Computed values

At the r2SCAN+rVV10 level, monoclinic Nd$_2$BC [C2/m, monoclinic] shows a layer thickness between outermost nuclei of 3.32 Å, a layer spacing in the crystal of 6.60 Å and a shortest contact between layers of 4.25 Å.

At the r²SCAN level, orthorhombic Cr$_2$CoNi [Pmmm, orthorhombic] shows an interband ε2 (0.5 eV) of 76, an interband ε2 (0.75 eV) of 54, an interband ε2 (1 eV) of 49, an interband ε2 (1.25 eV) of 37, an interband ε2 (1.5 eV) of 28 and an interband ε2 (2 eV) of 33.